Zr$_{4}$C$_{2}$BiS (P$\bar{6}$m2) was studied in DFT-r2SCAN, where its nearest neighbours (Zr–C) equals 2.33 Å, its nearest neighbours (Zr–S) equals 2.69 Å and its nearest neighbours (Zr–Bi) equals 3.13 Å.
Pa$_{8}$Ce (I4/mmm) was studied in DFT-r2SCAN, where its nearest neighbours (Pa–Pa) equals 3.27 Å and its nearest neighbours (Ce–Pa) equals 3.30 Å.